Calculated properties

| formula | space group | system | method | remark | result |
|---|---|---|---|---|---|
| NaAmPO4 | P3m1 | - | r2SCAN | - | effective density of valence states at 300 K 3.5e+21 per cm³; distance to the next valence band of its spin 0.00 eV |
| MgAl2SiN4 | P21 | - | r2SCAN | - | electronic permittivity 4.17; lowest optical vibration at Γ 224 cm⁻¹; highest vibration at Γ, with the longitudinal shift 997 cm⁻¹; mean frequency of the polar vibrations 598 cm⁻¹ |
| KSrRhF6 | P312 | +1.5% biaxial strain in (11-20), no Poisson relaxation | HSE06 | - | calculated band gap 4.5 eV |
| Ni3Si0.25Ge0.75 | Pm-3m | random alloy | r2SCAN | - | mean nearest neighbour distances (Ni–Si) 2.46 Å; mean nearest neighbour distances (Ni–Ge) 2.49 Å |
| Ti4NbMo3C4 | R3m | - | HSE06 | - | formation energy -0.5 eV per atom |
| Au2InGa3 | P-4m2 | - | r2SCAN | - | interband ε2 (3 eV) 10; interband ε2 (5 eV) 3.9 |
| RbCr2OsO6 | P6322 | - | r2SCAN+U | - | volume 16 Å³ per atom |
| trigonal BaMg2Bi2(0001) grown on cubic carbon(111) | - | - | r2SCAN+rVV10 | - | shortest distance across 2.22 Å |
| CoInTeO6 | P312 | - | r2SCAN+U | - | largest shear thickness coupling k2 0.5 %; largest clamped film e31f 0.38 C/m²; largest harvesting figure 1.5 GPa |
| lithium oxide | Fm-3m | point defect Na_Li | r2SCAN with HSE06 band edges | - | unpaired electrons (charge +1) 1; unpaired electrons (charge 0) 0.00 |
| K2CrU2Se6 | C2/m | - | r2SCAN+rVV10 | - | volume 30 Å³ per atom |
| antiperovskite Sr3SnO | - | - | r2SCAN | - | volume 27 Å³ per atom |
| Ta2MoHg | P4/nmm | - | PBEsol | - | density 15.37 g/cm³; states at Fermi level 1.18 per eV per atom |
| SrV4O9 | P4/n | temperature: 300 | r2SCAN+U | - | share of the heat-carrying phonons' scattering that is by four-phonon collisions at 300 K by the Boltzmann equation in r2SCAN+U 6.5 %; free path beyond which half of the heat is carried at 300 K by the Boltzmann equation in r2SCAN+U 55.0 nm |
| BaPdBi | P63/mmc | - | r2SCAN+rVV10 | - | formation energy -0.8 eV per atom |
| Ca2MnRuO6 | C2/m | - | r2SCAN+U | - | formation energy -2.3 eV per atom |
| CaRhSn | Pnma | - | r2SCAN | metallic, and in good metals electrons carry most of the heat | bulk over shear modulus 3.14; longitudinal sound speed 4.23 km/s; transverse sound speed 2.00 km/s; mean sound speed 2.25 km/s; Debye temperature 240 K; minimum lattice thermal conductivity 0.59 W/(m K) |
| Cd2P2Se6 | R-3 | - | r2SCAN+rVV10 | - | electron effective mass 0.22 electron masses |
| BaTe3S6 | Cmc21 | - | r2SCAN+rVV10 shifted to the HSE06 gap | - | refractive index at long wavelengths 3.32; electronic permittivity 11.0; refractive index at 589 nm 4.12; birefringence at long wavelengths 0.689; birefringence at 589 nm 1.174; onset of direct absorption at 1 per μm 1.46 eV |
| Cs3MoSe3 | C2/m | - | r2SCAN+SOC | - | r2SCAN gap with the coupling 1.05 eV |
| Ca2H3Br | P-3m1 | at 300 K | r2SCAN | - | median speed (heat carriers) 2.7 km/s |
| Sc3Co2Ge3 | Cmcm | - | r2SCAN | - | mean field temperature 303 K; Curie Weiss temperature 256 K; magnon bandwidth 322 meV |
| Nb2Fe5GeB2 | P4/mbm | - | r2SCAN | - | magnetisation 0.064 T; spin polarisation at Fermi level -8 % |
| Y2Ir12P7 | P-3 | - | r2SCAN | - | permittivity at 633 nm (ε1) 12; permittivity at 633 nm (ε2) 15 |